First-principles data

Ca3SbN (Pm-3m)
functional: r2SCAN
unit cell volume (Z = 1): 113.8 Å³
volume per atom: 22.77 Å³